Computed values

* Pt2Si/Si(001) contact, with segregated Bi: r²SCAN energy per unit interface area 0.77 J m⁻²
* Mo/3C-SiC(110) contact: r²SCAN energy per unit interface area 2.12 J m⁻²
* Er5Si3/Si(001) contact, with segregated Se: r²SCAN energy per unit interface area -0.04 J m⁻²
* TiRe on Si(111): r²SCAN energy per unit interface area 0.28 J m⁻²